formula, symmetry, system, method, result
zinc-blende BeTe, -, -, r2SCAN meta-GGA, net spin moment 0.00 Bohr magnetons per atom
lithium niobite (LiNbO2), -, "(11-20) surface, 5.8 Å slab", DFT (PBE), surface ionization potential 2.53 eV
Tl2HgO2, Pnnm, -, rev-vdW-DF2, computed band gap 0.91 eV
CaPtCdSn, Amm2, +3% biaxial strain in the (010) plane, DFT (PBEsol), unit-cell edge length a 8.000 angstrom; b lattice parameter 4.247 angstrom; lattice parameter c 10.63 angstrom; calculated density 8.572 g/cc; average nearest-neighbor distance ⟨dNN⟩ 2.827 angstrom; min. Sn–1NN distance 2.733 angstrom